Calculated properties

[r2SCAN+U] Li3MnSb4O12 (P1): ρλ product along the least favorable axis = 75.2 ×10⁻¹⁶ Ω m²
[r2SCAN meta-GGA] Cu3Mg2SbO6 (R-3c), calculated at 300 K: lattice thermal conductivity along the a axis = 14 W/(m K), κ_L,b = 14 W/(m K), phonon thermal conductivity parallel to c = 17 W/(m K)
[r2SCAN+rVV10 with HSE06 band edges] Hg3CdS4 (I-42m), Hg_{Cd} defect, at the chemical potential limit most favorable to the defect: E_form at the VBM (q = +2) = 0.09 eV, E_form at the VBM (q = 0) = 0.06 eV
[r2SCAN meta-GGA] Y2Co2In (Immm): on-site magnetic moment m_Y = -0.23 μB, on-site magnetic moment m_Co = 1.60 μB
[DFT (PBEsol)] Cd5S4Se (I4/m): Hill-averaged shear modulus G_H = 37.14 GPa, E_VRH = 96.64 GPa, second-order elastic constant C11 = 136.3 GPa, second-order elastic constant C12 = 55.68 GPa, second-order elastic constant C13 = 50.98 GPa, second-order elastic constant C33 = 140.2 GPa
[r2SCAN+rVV10] C7H3OClF2 (P-1): hole effective mass m_h* at 19° from the b* axis = 1.9 m_0, m_h at 14° to [100] = 3.2 m_0
[r2SCAN meta-GGA] Pt2CuGa3 (R-3c): Fermi-level DOS including spin-orbit effects = 0.31 per eV per atom
[r2SCAN meta-GGA] Pt6Bi2As (C2/m): average Bader charge of Pt = -0.38 e, average Bader charge of Bi = 0.97 e, average Bader charge of As = 0.37 e
[r2SCAN+rVV10] CsLiTlCl3 (P21/m): average QTAIM atomic volume of Cs = 37.4 Å3, average QTAIM atomic volume of Li = 3.7 Å3, average QTAIM atomic volume of Tl = 32.9 Å3, average QTAIM atomic volume of Cl = 35.4 Å3
[r2SCAN meta-GGA] Ba2ZnN2 (I4/mmm): NN Zn–N separation = 1.82 angstrom, NN Ba–N separation = 2.63 angstrom
[r2SCAN+rVV10] WMo3Te2Se2S4 (P3m1): avg. on-site spring constant k of W = 376 N/m, avg. on-site spring constant k of Mo = 335 N/m, avg. on-site spring constant k of Te = 186 N/m, avg. on-site spring constant k of Se = 193 N/m, avg. on-site spring constant k of S = 196 N/m
[SevenNet-l3i5 (machine-learned potential)] PbIrF6 (R-3): bulk elastic modulus = 13 GPa
[r2SCAN meta-GGA] Sc2CuAs (P21/m): As 4p PDOS per atom integrated over occupied states = 4.1, centroid of the occupied As 4p PDOS (E_F = 0) = -3.77 eV
[HSE06+D3] C4H3N3 (Pc), uniaxial [001] strain of +4.5%, laterally clamped: calculated minimum direct energy gap = 5.649 eV, total energy per atom referenced to zero strain = 2.709 meV atom⁻¹, uniaxial tensile stress (negative in compression) = 1.869 GPa
[HSE06 hybrid DFT] amorphous Hf2Si2O5N2, Se on Si's site, mean over sites (remark: this method failed its lab check in oxides; a learned potential made the glass; the carrier often lies away from the defect): trap level E_t − E_v (1+/2+) = 1.12 eV, trap depth E_c − E_t (1+/2+) = 3.26 eV, trap level E_t − E_v (0/1+) = 0.75 eV, trap depth E_c − E_t (0/1+) = 3.63 eV, trap level E_t − E_v (0/2+) = 0.94 eV, trap depth E_c − E_t (0/2+) = 3.45 eV
[HSE06 hybrid DFT] Al4PSb3 (R3m): calculated minimum direct energy gap = 0.943 eV
[r2SCAN+rVV10 with HSE06 band edges] GeAsS (Pnna), O_{S} defect, at the chemical potential limit most favorable to the defect (remark: further charges may be stable): E_form at the VBM (q = 0) = 0.70 eV
[r2SCAN+rVV10 with HSE06 band edges] Tl(10-10)/ML MoTe2 contact (remark: this method failed a lab check: a barrier's change between two contacts, against spectra): n-SBH = 0.345 eV, p-SBH = 1.03 eV
[HSE06 hybrid DFT] tungsten dibromide dioxide (Cc): calculated smallest direct band-gap energy E_g,dir = 2.01 eV, calculated E_g^SOC = 1.82 eV, calculated smallest direct gap including spin–orbit coupling (SOC) = 1.82 eV
[HSE06 + SOC] AgCd2AlS4 (I-42m), electrons: thermopower at 600 K for a doping level of 1e+18 cm⁻³ = -386 uV/K, thermopower at 600 K for a doping level of 1e+19 cm⁻³ = -198 uV/K, thermopower at 600 K for a doping level of 1e+20 cm⁻³ = -64 uV/K
[PBEsol+DMFT] Ag2CuF4 (Cmce), +1% biaxial strain in the (001) plane, other dimensions held: largest persistent d-electron local moment in the paramagnet = 0.938 μB, maximum short-time (τ = 0) d-shell moment = 0.980 μB
[r2SCAN+rVV10] Cd2Sn2As3P(001) surface (C2): E_surf = 0.72 J m-2
[r2SCAN and HSE06] gamma-copper(II) molybdate: highest polar longitudinal optical phonon frequency = 1009 cm⁻¹
[r2SCAN meta-GGA] rock salt nickel monoxide: ρ = 6.88 g/cm^3, energy relative to competing phases = -60 meV atom⁻¹, cohesive energy E_c = 4.91 eV per atom; vs measured: density 6.8 g/cm³ (NaCl type, pycnometry), cohesive energy 4.7237 eV per atom (cubic, 0 K)